Computed values

Calculations on monoclinic La₆CSe₃S₂ in C2/m with r2SCAN+rVV10 yield a shear modulus G of 44.3 GPa, a modulus of elasticity of 112 GPa, a transverse contraction ratio of 0.27, a crystallographic density Dx of 6.09 g/cm³, an inverse volume compressibility of 80.9 GPa and a universal anisotropy of 1.5.

With DFT (r2SCAN), we obtain for hexagonal Pt₂LuB in P6₂22 a bulk modulus B of 182 GPa.

Calculations on trigonal InZnAu₂Mg in P3m1 with DFT-PBEsol yield a softest optical mode frequency at q = 0 (negative if unstable) of 60.56 cm^-1.

Calculations on BaAgP(0001) deposited on MoSe₂(0001) with r2SCAN+rVV10 with HSE06 band edges yield a VBO (BaAgP relative to MoSe₂) of 1.02 eV and a CBO (BaAgP relative to MoSe₂) of 0.358 eV.

Calculations on triclinic GaYBa₂S₅ in P-1 with r2SCAN+rVV10 yield a n(Ba 5p) per atom summed over filled states of 6.0, an occupied Ba 5p band center relative to the valence band maximum of -11.83 eV, a n(Y 4d) per atom summed over filled states of 1.7, a n(Ga 4s) per atom summed over filled states of 0.9, an occupied Ga 4s band center relative to the valence band maximum of -7.56 eV and a n(Ga 4p) per atom summed over filled states of 1.8.

With RPA@r2SCAN, we obtain for rhombohedral NiPtZr₃Hf₃ in R3 a ΔHf of -0.3 eV/atom.

Calculations on Cu2Zn3(AsO4)4 in P1 with r2SCAN shifted to the HSE06 gap yield a computed absorption onset relative to the band gap of 0.04 eV, an absorption threshold for vertical transitions at α = 10 μm⁻¹ of 2.32 eV, an α at 589 nm (direct transitions only) of 0.00 per μm and a maximum theoretical PV efficiency for a 0.5-micrometer-thick absorber (direct absorption only) of 19.5 %.

With r2SCAN+rVV10, we obtain for cubic AcKTe₂ in Fd-3m a volume of 41 Å³/atom.

With DFT (r2SCAN), we obtain for Co3Pt2 in Fdd2 a volume of 13 Å³/atom.

Calculations on tetragonal AgRhCa₂C in P4/mmm with DFT (r2SCAN) yield a wavelength of the reflectance dip of 550 nm and a reflectivity at the bottom of the spectral dip of 44 %.

Calculations on rhombohedral Bi₂Au₂Sb in R-3m with r2SCAN+rVV10 yield a perceptual lightness L* of 95, a CIELAB a* of 0.00, a CIE b* of 0.00 and a C* of 0.00.

Calculations on hexagonal Co₃YB₂ in P6/mmm with DFT (r2SCAN) yield a crystallographic density Dx of 7.42 g/cm³, an E_compound − E_competing phases of 34 meV/atom, a cohesive energy Ec of 5.52 eV/atom and a DOS at EF of 0.32 per eV per atom.

With SG4, we obtain for rhombohedral Mg₃BeS₂Te₂ in R3m a CBM effective mass of 0.24 m_e.

With DFT (r2SCAN), we obtain for tetragonal PtIr₄Ti₅ in P4/mmm a magnetic moment per atom of 0.0 μ_B/atom.

Calculations on Fm-3m BaTe(100) on P42/mnm SnO2(100) with r2SCAN+rVV10 with HSE06 band edges yield a VBO (BaTe relative to SnO₂) of 2.97 eV and a CBO (BaTe relative to SnO₂) of 2.16 eV.

With DFT-PBEsol, we obtain for cubic Ir₂ZrSc in Fm-3m a softest optical mode frequency at q = 0 (negative if unstable) of 91.99 cm^-1.

Calculations on hole carriers in monoclinic ZnSr₂SbN in P2₁/m with r2SCAN with spin–orbit coupling (remark: The undoped crystal's own electrons and holes change the coefficient by 10 μV/K or more up to 10¹⁹ per cm³ at 900 K, and the second set's often at heavier doping and lower temperature too. Those values hang on the gap, and on giving electrons and holes the same relaxation time. r2SCAN usually makes a gap too narrow. HSE06 gives these bands a gap of 1.00 eV) yield a max. power factor/τ (T = 300 K) of 5.6 ×10¹⁰ W/(m K² s), a max. power factor/τ (T = 600 K) of 18 ×10¹⁰ W/(m K² s) and a max. power factor/τ (T = 900 K) of 31 ×10¹⁰ W/(m K² s).

Calculations on a missing Cu atom in orthorhombic HfScCuS₄ in Imma with DD-RSH-CAM yield an acceptor ionization energy (0/-) of 0.01 eV and a (0/-) defect level below the bottom of the conduction band of 1.18 eV.

With r2SCAN with spin–orbit coupling, we obtain for tetragonal PtNi₃ in P4/mmm a MCA constant of 2.34 MJ/m³, a magnetic anisotropy ΔE of 0.23 meV per magnetic atom, a magnetocrystalline anisotropy field μ₀H_A of 9.1 T, a magnetic hardness parameter of 2.64, a theoretical (BH)_max of 84 kJ/m³ and a μ₀M_spin of 0.65 T. In the lab, Ni0.75Pt0.25 (alloy) shows a saturation moment per atom of 0.44 μB.

With DFT (r2SCAN), we obtain for trigonal YLuO₂S in P3m1 a ΔHf of -3.5 eV/atom.

Calculations on orthorhombic Al₃Cu₁₃ in Amm2 with DFT (r2SCAN) yield an ε″ (interband, 3 eV) of 10 and an ε″ (interband, 5 eV) of 6.6.

With DFT (r2SCAN), we obtain for the A15 HgTi₃ (100) surface in Pm-3n a γ_surf of 1.9 J m-2.

With r2SCAN+rVV10, we obtain for KCuO₂(010) on top of GeS(100) a work of separation (WoS) of 0.28 J m-2, a shortest nearest-neighbor distance across the interface of 3.18 angstrom and a dipole-induced potential shift at the interface of -1.02 eV.

With DFT (r2SCAN), we obtain for tetragonal CdMg₄S₅ in I-4m2 a Mg phonon band center of 260 cm^-1, a Cd phonon band center of 99 cm^-1 and a S phonon band center of 239 cm^-1.

With DFT (r2SCAN), we obtain for tetragonal Au₂CaSi₂ in I4/mmm an EPC constant λ of 0.38, a share of the total EPC constant due to the three lowest-frequency phonon branches of 32 %, a critical temperature for superconductivity of 0.13 K, a superconducting Tc from anisotropic theory of 0.20 K, a superconducting transition temperature from the McMillan formula of 0.17 K and a superconducting transition temperature from the Allen–Dynes formula of 0.17 K.

With DFT (r2SCAN), we obtain for tetragonal PtRh₆V in P4/mmm a ⟨q_Bader⟩(V) of 1.29 e, a ⟨q_Bader⟩(Rh) of -0.16 e and a ⟨q_Bader⟩(Pt) of -0.33 e.

With r2SCAN with HSE06's shift, we obtain for amorphous Al35Si27Hf23Zr15 oxide (remark: a learned potential made the glass) a computed Tauc bandgap Eg of 5.707 eV and a RI at 633 nm of 1.806.

Calculations on Cs2NaNdI6 in Fm-3m with r2SCAN+rVV10 (remark: 4f levels left out) yield an E_hull of 27 meV/atom, a crystallographic density Dx of 4.30 g/cm³ and a formation energy with SOC of -1.658 eV/atom.

Calculations on orthorhombic PaIn₂BaCl₈ in Pmmm with r2SCAN+rVV10 yield an electric field gradient (EFG) Vzz at barium nuclei of 4.82 ×10²¹ V/m², an EFG asymmetry (Ba) of 0.88, an absolute value of the nuclear quadrupole coupling constant of barium of 27.5 MHz, a frequency of the uppermost Ba NQR line of 15.4 MHz, an electric field gradient (EFG) Vzz at indium nuclei of 2.90 ×10²¹ V/m² and an EFG asymmetry (In) of 0.25.

With DFT (r2SCAN), we obtain for hexagonal Ag₃Rh₂Mg₃ in P-62m a hyperbolic window width of 0.00 eV and an absorptive part ε2 of the interband dielectric function averaged from 800 to 2500 nm of 33.

With DFT (r2SCAN), we obtain for hexagonal HfCa₃O₅ in P6₃/mmc a volume of 15 Å³/atom.

Calculations on NiLuO₃ perovskite in P2₁/c with hybrid DFT (HSE06) yield a ΔHf of -2.4 eV/atom.